Simulation summary

According to HSE06 with spin-orbit coupling, La2Bi3Te3I9 in P31m has a band gap with spin-orbit coupling in HSE06 of 0.79 eV, a spin splitting at the valence edge in HSE06 of 188 meV, a Rashba coefficient of the valence edge in HSE06 of 1.70 eV Å, a share of the valence edge's spins on one axis in HSE06 of 50 %, an overall share of the valence edge's spins on one axis in HSE06 of 50 % and a spin splitting at the conduction edge in HSE06 of 163 meV. At the HSE06 with spin-orbit coupling level, Ga3Sb2HTe in Cmc21 shows a band gap with spin-orbit coupling in HSE06 of 1.29 eV, a spin splitting at the valence edge in HSE06 of 15 meV, a Rashba coefficient of the valence edge in HSE06 of 0.86 eV Å, a share of the valence edge's spins on one axis in HSE06 of 100 %, an overall share of the valence edge's spins on one axis in HSE06 of 100 % and a spin splitting at the conduction edge in HSE06 of 31 meV.